Calculated properties

formula  space group  functional  states at the Fermi level [per eV per atom]
Cu3Au-type La₃In  -  r2SCAN  1.19
Zr-Cr-Rh compound Zr₂CrRh  P4/mmm  r2SCAN  0.41
scandium ruthenium phosphide Sc₂Ru₅P₃  Cmc2₁  r2SCAN  0.42
V-Mo-Al compound V₂Mo₂Al  C2/m  r2SCAN  0.95